Simulation summary

Al4InNi5 (P4/mmm) | r²SCAN | K_0 166 GPa
K2Cs2OI2 (I4/mmm) | r²SCAN | K_0 12 GPa